Calculated properties

| crystal | symmetry | case | method | remark | result |
|---|---|---|---|---|---|
| Ca3Al3TaSi2O14 | P321 | electrons | r2SCAN + spin-orbit coupling | The electrons are so heavy that they may hop rather than move in bands, which the calculation assumes | max. power factor/τ (T = 300 K) 15 ×10¹⁰ W/(m K² s); max. power factor/τ (T = 600 K) 14 ×10¹⁰ W/(m K² s); max. power factor/τ (T = 900 K) 11 ×10¹⁰ W/(m K² s) |
| Sr-In-Pb compound Sr$_3$In$_4$Pb | Cmcm, #63 | holes | HSE06 + spin-orbit coupling | - | max. power factor/τ (T = 300 K) 1.1 ×10¹⁰ W/(m K² s); max. power factor/τ (T = 600 K) 2.6 ×10¹⁰ W/(m K² s); max. power factor/τ (T = 900 K) 3.9 ×10¹⁰ W/(m K² s) |
| calcium iridium phosphide (CaIr$_2$P$_2$) | P3$_2$21, #154 | holes | HSE06 + spin-orbit coupling | - | max. power factor/τ (T = 300 K) 16 ×10¹⁰ W/(m K² s); max. power factor/τ (T = 600 K) 30 ×10¹⁰ W/(m K² s); max. power factor/τ (T = 900 K) 38 ×10¹⁰ W/(m K² s) |
| Zn$_2$GaPN$_4$ | I$\bar{4}$, #82 | electrons | HSE06 + spin-orbit coupling | - | max. power factor/τ (T = 300 K) 2.3 ×10¹⁰ W/(m K² s); max. power factor/τ (T = 600 K) 6.4 ×10¹⁰ W/(m K² s); max. power factor/τ (T = 900 K) 12 ×10¹⁰ W/(m K² s) |
| RhAsS | Pca2$_1$, #29 | electrons | HSE06 + spin-orbit coupling | - | maximum S²σ/τ at 300 K for abs(S) ≥ 100 μV/K 18 ×10¹⁰ W/(m K² s) |
| indium aluminum fluoride (In$_3$AlF$_6$) | Fmmm, #69 | electrons | r2SCAN + spin-orbit coupling | - | max. power factor/τ (T = 300 K) 22 ×10¹⁰ W/(m K² s); max. power factor/τ (T = 600 K) 50 ×10¹⁰ W/(m K² s); max. power factor/τ (T = 900 K) 75 ×10¹⁰ W/(m K² s) |
| Ag2Al2GeO6 | C2/m | holes | HSE06 + spin-orbit coupling | - | max. power factor/τ (T = 300 K) 12 ×10¹⁰ W/(m K² s); max. power factor/τ (T = 600 K) 24 ×10¹⁰ W/(m K² s); max. power factor/τ (T = 900 K) 34 ×10¹⁰ W/(m K² s) |
| TiTeSe$_4$ | Imma, #74 | holes | r2SCAN + spin-orbit coupling | The undoped crystal's own electrons and holes change the coefficient by 10 μV/K or more up to 10¹⁸ per cm³ at 300 K, up to 10¹⁹ at 600 K and up to 10²⁰ at 900 K, and the second set's often at heavier doping and lower temperature too. Those values hang on the gap, and on giving electrons and holes the same relaxation time. r2SCAN usually makes a gap too narrow. HSE06 gives these bands a gap of 0.45 eV | maximum S²σ/τ at 300 K for abs(S) ≥ 100 μV/K 1.4 ×10¹⁰ W/(m K² s); maximum S²σ/τ at 600 K for abs(S) ≥ 100 μV/K 14 ×10¹⁰ W/(m K² s) |
| orthorhombic La$_2$Ti$_2$O$_7$ | Cmc2$_1$, #36 | holes | r2SCAN + spin-orbit coupling | - | max. power factor/τ (T = 300 K) 9.1 ×10¹⁰ W/(m K² s); max. power factor/τ (T = 600 K) 14 ×10¹⁰ W/(m K² s); max. power factor/τ (T = 900 K) 17 ×10¹⁰ W/(m K² s) |
| AgCuHgSiS4 | I-4 | electrons | r2SCAN + spin-orbit coupling | The undoped crystal's own electrons and holes change the coefficient by 10 μV/K or more up to 10¹⁸ per cm³ at 900 K, and the second set's often at heavier doping and lower temperature too. Those values hang on the gap, and on giving electrons and holes the same relaxation time. r2SCAN usually makes a gap too narrow. HSE06 gives these bands a gap of 1.45 eV | maximum S²σ/τ at 300 K for abs(S) ≥ 100 μV/K 1.7 ×10¹⁰ W/(m K² s); maximum S²σ/τ at 600 K for abs(S) ≥ 100 μV/K 5.7 ×10¹⁰ W/(m K² s); maximum S²σ/τ at 900 K for abs(S) ≥ 100 μV/K 30 ×10¹⁰ W/(m K² s) |
| Zr(HPO$_3$)$_2$ | P$\bar{3}$, #147 | electrons | HSE06 + spin-orbit coupling | - | max. power factor/τ (T = 300 K) 5.5 ×10¹⁰ W/(m K² s); max. power factor/τ (T = 600 K) 19 ×10¹⁰ W/(m K² s); max. power factor/τ (T = 900 K) 33 ×10¹⁰ W/(m K² s) |
| CdSiAsP | I2$_1$2$_1$2$_1$, #24 | electrons | r2SCAN + spin-orbit coupling | - | maximum S²σ/τ at 300 K for abs(S) ≥ 100 μV/K 6.3 ×10¹⁰ W/(m K² s); maximum S²σ/τ at 600 K for abs(S) ≥ 100 μV/K 23 ×10¹⁰ W/(m K² s) |
| Ag$_3$Sn$_2$Ge$_3$P$_6$ | I$\bar{4}$3m, #217 | holes | HSE06 + spin-orbit coupling | - | max. power factor/τ (T = 300 K) 24 ×10¹⁰ W/(m K² s); max. power factor/τ (T = 600 K) 34 ×10¹⁰ W/(m K² s); max. power factor/τ (T = 900 K) 39 ×10¹⁰ W/(m K² s) |
| Yb-Mg-Bi compound YbMg$_2$Bi$_2$ | P$\bar{3}$m1, #164 | electrons | r2SCAN + spin-orbit coupling | The undoped crystal's own electrons and holes change the coefficient by 10 μV/K or more up to 10²⁰ per cm³ at 300 K, up to 10²⁰ at 600 K and up to 10²¹ at 900 K, and the second set's often at heavier doping and lower temperature too. Those values hang on the overlap, and on giving electrons and holes the same relaxation time. r2SCAN can close a real gap | max. power factor/τ (T = 300 K) 11 ×10¹⁰ W/(m K² s); max. power factor/τ (T = 600 K) 37 ×10¹⁰ W/(m K² s); max. power factor/τ (T = 900 K) 66 ×10¹⁰ W/(m K² s) |
| GeSb$_2$Te$_4$ | R3m, #160 | holes | r2SCAN + spin-orbit coupling | The undoped crystal's own electrons and holes change the coefficient by 10 μV/K or more up to 10¹⁹ per cm³ at 300 K, up to 10²⁰ at 600 K and up to 10²⁰ at 900 K, and the second set's often at heavier doping and lower temperature too. Those values hang on the overlap, and on giving electrons and holes the same relaxation time. r2SCAN can close a real gap. HSE06 gives these bands no gap | max. power factor/τ (T = 300 K) 7.1 ×10¹⁰ W/(m K² s); max. power factor/τ (T = 600 K) 18 ×10¹⁰ W/(m K² s); max. power factor/τ (T = 900 K) 27 ×10¹⁰ W/(m K² s) |
| Cd$_2$Si$_2$As$_3$P | C2, #5 | electrons | HSE06 + spin-orbit coupling | - | max. power factor/τ (T = 300 K) 15 ×10¹⁰ W/(m K² s); max. power factor/τ (T = 600 K) 49 ×10¹⁰ W/(m K² s); max. power factor/τ (T = 900 K) 86 ×10¹⁰ W/(m K² s) |
| TiNbSbO$_6$ | P$\bar{1}$, #2 | electrons | r2SCAN + spin-orbit coupling | - | max. power factor/τ (T = 300 K) 23 ×10¹⁰ W/(m K² s); max. power factor/τ (T = 600 K) 28 ×10¹⁰ W/(m K² s); max. power factor/τ (T = 900 K) 29 ×10¹⁰ W/(m K² s) |
| copper scandium sulfide (CuSc$_5$S$_8$) | F$\bar{4}$3m, #216 | holes | HSE06 + spin-orbit coupling | - | max. power factor/τ (T = 300 K) 17 ×10¹⁰ W/(m K² s); max. power factor/τ (T = 600 K) 35 ×10¹⁰ W/(m K² s); max. power factor/τ (T = 900 K) 42 ×10¹⁰ W/(m K² s) |
| yttrium niobium oxide (Y$_{11}$Nb$_3$O$_{24}$) | P1, #1 | electrons | HSE06 + spin-orbit coupling | The electrons are so heavy that they may hop rather than move in bands, which the calculation assumes | max. power factor/τ (T = 300 K) 2.6 ×10¹⁰ W/(m K² s); max. power factor/τ (T = 600 K) 2.1 ×10¹⁰ W/(m K² s); max. power factor/τ (T = 900 K) 1.9 ×10¹⁰ W/(m K² s) |
| K$_3$MoO$_3$(PO$_4$) | C2/m, #12 | holes | r2SCAN + spin-orbit coupling | The holes are so heavy that they may hop rather than move in bands, which the calculation assumes | max. power factor/τ (T = 300 K) 1.8 ×10¹⁰ W/(m K² s); max. power factor/τ (T = 600 K) 1.2 ×10¹⁰ W/(m K² s); max. power factor/τ (T = 900 K) 1.2 ×10¹⁰ W/(m K² s) |
| corundum-type In$_2$O$_3$ | R$\bar{3}$c, #167 | electrons | HSE06 + spin-orbit coupling | - | max. power factor/τ (T = 300 K) 1.9 ×10¹⁰ W/(m K² s); max. power factor/τ (T = 600 K) 5.2 ×10¹⁰ W/(m K² s); max. power factor/τ (T = 900 K) 9.4 ×10¹⁰ W/(m K² s) |
| In3AlAs4 | P-43m | electrons | r2SCAN + spin-orbit coupling | The undoped crystal's own electrons and holes change the coefficient by 10 μV/K or more up to 10¹⁸ per cm³ at 900 K, and the second set's often at heavier doping and lower temperature too. Those values hang on the gap, and on giving electrons and holes the same relaxation time. r2SCAN usually makes a gap too narrow. HSE06 gives these bands a gap of 0.93 eV | max. power factor/τ (T = 300 K) 0.87 ×10¹⁰ W/(m K² s); max. power factor/τ (T = 600 K) 2.4 ×10¹⁰ W/(m K² s); max. power factor/τ (T = 900 K) 4.8 ×10¹⁰ W/(m K² s) |
| titanium tin oxide (TiSnO$_4$) | I4$_1$md, #109 | holes | HSE06 + spin-orbit coupling | - | max. power factor/τ (T = 300 K) 5.3 ×10¹⁰ W/(m K² s); max. power factor/τ (T = 600 K) 14 ×10¹⁰ W/(m K² s); max. power factor/τ (T = 900 K) 25 ×10¹⁰ W/(m K² s) |
| RbBe$_2$(BO$_3$)F$_2$ | R$\bar{3}$c, #167 | holes | HSE06 + spin-orbit coupling | - | max. power factor/τ (T = 300 K) 15 ×10¹⁰ W/(m K² s); max. power factor/τ (T = 600 K) 23 ×10¹⁰ W/(m K² s); max. power factor/τ (T = 900 K) 26 ×10¹⁰ W/(m K² s) |